{"compound": "Mg2MnNbO6", "space_group": "P1", "method": "r2SCAN+U", "isochoric specific heat capacity (298 K) [kJ/(kg K)]": 0.638}
{"compound": "BaIrH6", "space_group": "R-3m", "method": "r²SCAN", "softest optical mode frequency at q = 0 (negative if unstable) [cm^-1]": -2567}
{"compound": "TiO2(001) (brookite type)/Cu(001) interface", "method": "r2SCAN+rVV10 with HSE06 band edges", "Schottky barrier height for electrons [eV]": 0.52}
{"compound": "Ca2FePt4Ge3", "space_group": "P-4m2", "method": "r²SCAN", "Fe spin moment magnitude (with SOC) [Bohr magnetons]": 3.16, "total spin magnetic moment with spin-orbit coupling [μB per formula unit]": 2.94}
{"compound": "niobium oxide trifluoride", "space_group": "P2_12_12_1", "method": "r²SCAN", "largest principal value of the r2SCAN BTE lattice thermal conductivity tensor at 300 K [W m⁻¹ K⁻¹]": 2.75}
{"compound": "scandium oxide fluoride", "space_group": "P4_12_12", "method": "r²SCAN", "ΔHf [eV atom⁻¹]": -3.98}
{"compound": "Mg2TeSe", "space_group": "P3m1", "system": "n-type conduction", "method": "HSE06+SOC", "thermoelectric power at 900 K and a carrier density of 1e+18 cm⁻³ [uV/K]": -443, "thermoelectric power at 900 K and a carrier density of 1e+19 cm⁻³ [uV/K]": -250, "thermoelectric power at 900 K and a carrier density of 1e+20 cm⁻³ [uV/K]": -93}
{"compound": "Bi(SeO3)Cl", "space_group": "Pnma", "system": "at 300 K", "method": "r²SCAN", "lattice thermal conductivity κL in the a direction [W m⁻¹ K⁻¹]": 1.0, "κph ∥ b [W m⁻¹ K⁻¹]": 1.3, "lattice thermal conductivity κl in the c direction [W m⁻¹ K⁻¹]": 0.74}
{"compound": "AuS2I", "space_group": "C222_1", "method": "PET-OMat-S+D3(BJ) (machine-learned potential)", "softest optical mode frequency at q = 0 (negative if unstable) [cm^-1]": 37.72}
{"compound": "Mg2PtIn", "space_group": "P6_3/mmc", "method": "r²SCAN", "remark": "metallic, and in good metals electrons carry most of the heat", "bulk-to-shear modulus ratio": 2.58, "compressional wave velocity [km s⁻¹]": 4.22, "speed of sound (transverse waves) [km s⁻¹]": 2.13, "average acoustic velocity [km s⁻¹]": 2.39, "Debye temperature (ΘD) [K]": 264, "κL,min [W m⁻¹ K⁻¹]": 0.65}
{"compound": "beta′-molybdic anhydride", "method": "r²SCAN", "hole effective mass along [010] [m_e]": 1.2, "hole effective mass along a [m_e]": 3.5}
{"compound": "Cd3BeTe4", "space_group": "P-43m", "method": "r2SCAN+rVV10 and r2SCAN", "remark": "signs depend on the cell's orientation", "piezoelectric coefficient d14 [pC/N]": 2.3}
{"compound": "PtIrCu2", "space_group": "Fm-3m", "method": "GGA-PBEsol", "ΔHf [eV atom⁻¹]": 0.16}
{"compound": "Li4Ba3Sb4", "space_group": "Immm", "system": "n-type conduction", "method": "HSE06+SOC", "peak relaxation-time-normalized power factor at 300 K [×10¹⁰ W/(m K² s)]": 7.9, "peak relaxation-time-normalized power factor at 600 K [×10¹⁰ W/(m K² s)]": 13, "peak relaxation-time-normalized power factor at 900 K [×10¹⁰ W/(m K² s)]": 17}
{"compound": "CaIrGe", "space_group": "Pnma", "method": "r²SCAN", "unscreened plasma frequency [eV]": 3.55, "vF,rms [×10⁵ m/s]": 4.43, "bulk resistivity × electron mean free path [×10⁻¹⁶ Ω m²]": 18.0, "min. plasma freq. [eV]": 2.48, "largest intraband plasma frequency [eV]": 4.33, "ρλ product along the best axis [×10⁻¹⁶ Ω m²]": 12.5}
{"compound": "V6InSi", "space_group": "Pm-3", "method": "r²SCAN", "reflectivity (450 nm) [%]": 56, "reflectivity (550 nm) [%]": 58, "reflectivity (633 nm) [%]": 59, "reflectivity (650 nm) [%]": 59}
{"compound": "LaOs2B2", "space_group": "Fddd", "method": "r²SCAN", "La 5d orbital occupancy per atom": 2.0, "mean energy of the filled lanthanum 5d states measured from the Fermi level [eV]": -2.87, "La 4f orbital occupancy per atom": 0.2, "mean energy of the filled lanthanum 4f states measured from the Fermi level [eV]": -1.66, "Os 5d orbital occupancy per atom": 6.9, "mean energy of the filled osmium 5d states measured from the Fermi level [eV]": -2.76}
{"compound": "Te2As2S", "space_group": "P-1", "system": "sheet, 2 layers", "method": "HSE06+D3(BJ)", "calculated band gap [eV]": 0.58}
{"compound": "KRuAsO6", "space_group": "P312", "method": "r²SCAN", "DOS effective mass md* of the conduction band [m_e]": 4.7, "CB effective density of states at 300 K [per cm³]": 2.6e+20, "energy separation to the next conduction band [eV]": 0.41, "effective mass (holes) [m_e]": 2.0, "hole DOS effective mass [m_e]": 3.5, "effective valence band density of states (300 K) [per cm³]": 1.6e+20}
{"compound": "K5CuO2(O2)", "space_group": "Cc", "system": "temperature: 300", "method": "HSE", "phonon thermal conductivity along c at 300 K from Boltzmann transport calculations with the HSE06 hybrid functional [W m⁻¹ K⁻¹]": 0.87}
{"compound": "In2AlAs3", "space_group": "I-4m2", "method": "r2SCAN+rVV10 and r2SCAN", "frequency of the strongest IR mode [cm^-1]": 330, "IR intensity of the most intense mode [km/mol]": 627, "IR intensity summed over all modes [km/mol]": 1539, "frequency of the highest polar LO mode [cm^-1]": 362}
{"compound": "SiC(110) (F-43m)/cubic ZnS(110) junction", "method": "r2SCAN+rVV10 with HSE06 band edges", "VBO (SiC − ZnS) [eV]": 0.396, "CBO (SiC − ZnS) [eV]": -0.784}
{"compound": "Ga5P2Sb3", "space_group": "I-4m2", "method": "PET-OMat-S+D3(BJ) (machine-learned potential)", "remark": "without LO-TO splitting", "maximum zone-center phonon frequency (no LO-TO splitting) [cm^-1]": 328}
{"compound": "Mg3Pd4Sn", "space_group": "I4/mmm", "method": "r²SCAN", "imaginary part of the dielectric constant due to interband transitions at 0.5 eV": 51, "imaginary part of the dielectric constant due to interband transitions at 0.75 eV": 24, "imaginary part of the dielectric constant due to interband transitions at 1 eV": 16, "imaginary part of the dielectric constant due to interband transitions at 1.25 eV": 7.1, "imaginary part of the dielectric constant due to interband transitions at 1.5 eV": 4.3, "imaginary part of the dielectric constant due to interband transitions at 2 eV": 4.4}
{"compound": "Ag3Sc3TiTe8", "space_group": "R-3m", "method": "r2SCAN+rVV10", "imaginary part of the dielectric constant due to interband transitions at 0.5 eV": 5.8, "imaginary part of the dielectric constant due to interband transitions at 0.75 eV": 4.6, "imaginary part of the dielectric constant due to interband transitions at 1 eV": 6.1, "imaginary part of the dielectric constant due to interband transitions at 1.25 eV": 9.8, "imaginary part of the dielectric constant due to interband transitions at 1.5 eV": 10, "imaginary part of the dielectric constant due to interband transitions at 2 eV": 7.8}
{"compound": "KCu7CdO2(SeO3)2Cl9", "space_group": "C2/m", "method": "HSE", "calculated band gap [eV]": 2.89}
{"compound": "Pnna SnWO4(110) on I41/a AgTcO4(101)", "method": "r2SCAN+rVV10", "work of separation [J/m2]": 0.58, "shortest nearest-neighbour distance across the interface [Å]": 2.21, "interface dipole potential step ΔV [eV]": -0.38}
{"compound": "Ga2VBr2Cl6", "space_group": "P-3", "method": "HSE", "calculated monolayer energy gap [eV]": 4.15}
{"compound": "Ag3Cl4F", "space_group": "Cc", "method": "r2SCAN+rVV10", "ΔHf [eV atom⁻¹]": -0.72}
{"compound": "LiTaN2 (100)", "space_group": "I-42d", "method": "r²SCAN", "surface ionization potential [eV]": 3.88}
{"compound": "FrTlBr2", "space_group": "R-3m", "method": "GGA-PBEsol", "volume per atom [Å³/atom]": 41.6}
{"compound": "Ba4Te3SeS4", "space_group": "Cm", "method": "SCAN+rVV10", "remark": "doubtful: it includes the strain energy of another functional's geometry", "mixing energy relative to BaSeS and BaTeS in the Cmcm structure [meV per atom]": 1.586}